Sr2B2S5 (space group P1, #1) by r2SCAN+rVV10 => elastic stiffness C45 -3.4 GPa, elastic stiffness C46 -4.4 GPa, elastic stiffness C56 0.0 GPa
Cr2Mn (space group I4/mmm, #139) by r2SCAN => elastic stiffness C11 222 GPa, elastic stiffness C12 20.5 GPa, elastic stiffness C13 53.9 GPa, elastic stiffness C33 139 GPa, elastic stiffness C44 96.0 GPa, elastic stiffness C66 86.4 GPa
ScTi2Ni2 (space group P4/mbm, #127) by r2SCAN => elastic stiffness C11 174 GPa, elastic stiffness C12 135 GPa, elastic stiffness C13 95.3 GPa, elastic stiffness C33 176 GPa, elastic stiffness C44 30.2 GPa, elastic stiffness C66 59.7 GPa
TlNbOBr4 (space group C2, #5) by r2SCAN+rVV10 and r2SCAN => elastic stiffness C11 27.3 GPa, elastic stiffness C12 9.7 GPa, elastic stiffness C13 9.2 GPa, elastic stiffness C22 67.8 GPa, elastic stiffness C23 15.9 GPa, elastic stiffness C33 45.8 GPa
CoRh2Se4 (space group C2/m, #12) by r2SCAN => elastic stiffness C44 69.0 GPa, elastic stiffness C55 48.9 GPa, elastic stiffness C66 26.2 GPa, elastic stiffness C15 -17.4 GPa, elastic stiffness C25 7.3 GPa, elastic stiffness C35 -5.3 GPa
Ti4Ru (space group R-3m, #166) by r2SCAN => elastic stiffness C11 236 GPa, elastic stiffness C12 102 GPa, elastic stiffness C13 93.8 GPa, elastic stiffness C33 280 GPa, elastic stiffness C44 70.0 GPa, elastic stiffness C14 1.7 GPa
CrZr2Se4 (space group C2/m, #12) by r2SCAN => elastic stiffness C46 3.0 GPa
Ca2Ir2Ga (space group C2/c, #15) by r2SCAN => elastic stiffness C46 2.2 GPa
C12H12CdN12 (space group P-1, #2) by r2SCAN+rVV10 => elastic stiffness C11 40.2 GPa, elastic stiffness C12 23.4 GPa, elastic stiffness C13 21.1 GPa, elastic stiffness C22 24.8 GPa, elastic stiffness C23 14.8 GPa, elastic stiffness C33 29.0 GPa
MgPd5 (space group Cmmm, #65) by r2SCAN => elastic stiffness C11 191 GPa, elastic stiffness C12 139 GPa, elastic stiffness C13 145 GPa, elastic stiffness C22 196 GPa, elastic stiffness C23 133 GPa, elastic stiffness C33 195 GPa
ScZnSb2 (space group Cm, #8) by r2SCAN => elastic stiffness C44 36.7 GPa, elastic stiffness C55 29.1 GPa, elastic stiffness C66 11.9 GPa, elastic stiffness C15 -9.7 GPa, elastic stiffness C25 5.3 GPa, elastic stiffness C35 -0.7 GPa
AgAuZn6 (space group P-6m2, #187) by r2SCAN => elastic stiffness C11 156 GPa, elastic stiffness C12 79.6 GPa, elastic stiffness C13 86.9 GPa, elastic stiffness C33 178 GPa, elastic stiffness C44 47.7 GPa
BaPd5Al2 (space group Immm, #71) by r2SCAN => elastic stiffness C11 133 GPa, elastic stiffness C12 69.1 GPa, elastic stiffness C13 67.4 GPa, elastic stiffness C22 173 GPa, elastic stiffness C23 67.7 GPa, elastic stiffness C33 134 GPa
β-zinc oxalate by r2SCAN => elastic stiffness C11 287 GPa, elastic stiffness C12 35.5 GPa, elastic stiffness C13 51.9 GPa, elastic stiffness C22 46.1 GPa, elastic stiffness C23 28.0 GPa, elastic stiffness C33 67.2 GPa
ScWB4 (space group Immm, #71) by r2SCAN => elastic stiffness C11 634 GPa, elastic stiffness C12 79.5 GPa, elastic stiffness C13 147 GPa, elastic stiffness C22 655 GPa, elastic stiffness C23 146 GPa, elastic stiffness C33 427 GPa
La2Rh2Si (space group C2/c, #15) by r2SCAN => elastic stiffness C44 20.0 GPa, elastic stiffness C55 29.0 GPa, elastic stiffness C66 34.6 GPa, elastic stiffness C15 -0.4 GPa, elastic stiffness C25 22.0 GPa, elastic stiffness C35 -0.4 GPa
YMnRu (space group Imma, #74) by r2SCAN => elastic stiffness C11 171 GPa, elastic stiffness C12 91.6 GPa, elastic stiffness C13 93.2 GPa, elastic stiffness C22 130 GPa, elastic stiffness C23 98.8 GPa, elastic stiffness C33 146 GPa
Rb2RuCl4F2 (space group C2/m, #12) by r2SCAN+rVV10 => elastic stiffness C44 10.0 GPa, elastic stiffness C55 11.9 GPa, elastic stiffness C66 8.8 GPa, elastic stiffness C15 -2.7 GPa, elastic stiffness C25 -0.8 GPa, elastic stiffness C35 -4.9 GPa
LaY2Au2Zn2Si4 (space group Immm, #71) by r2SCAN => elastic stiffness C44 60.6 GPa, elastic stiffness C55 73.2 GPa, elastic stiffness C66 56.0 GPa
Rh2Ge3 (space group C2/m, #12) by r2SCAN => elastic stiffness C11 265 GPa, elastic stiffness C12 120 GPa, elastic stiffness C13 95.0 GPa, elastic stiffness C22 142 GPa, elastic stiffness C23 116 GPa, elastic stiffness C33 249 GPa
Pd5Ge (space group C2/m) by r2SCAN => elastic stiffness C11 249 GPa, elastic stiffness C12 144 GPa, elastic stiffness C13 129 GPa, elastic stiffness C22 219 GPa, elastic stiffness C23 152 GPa, elastic stiffness C33 221 GPa
K2TiOSe2 (space group C2/m, #12) by r2SCAN+rVV10 (remark: elastically unstable) => elastic stiffness C44 -2.4 GPa, elastic stiffness C55 14.6 GPa, elastic stiffness C66 4.9 GPa, elastic stiffness C15 3.5 GPa, elastic stiffness C25 0.1 GPa, elastic stiffness C35 -4.6 GPa
P2TeO6F2 (space group P-3) by r2SCAN+rVV10 => elastic stiffness C15 -0.6 GPa
Li2AlCrO4 (space group P2/m, #10) by r2SCAN+U => elastic stiffness C44 64.3 GPa, elastic stiffness C55 60.8 GPa, elastic stiffness C66 157 GPa, elastic stiffness C15 23.8 GPa, elastic stiffness C25 -17.2 GPa, elastic stiffness C35 2.0 GPa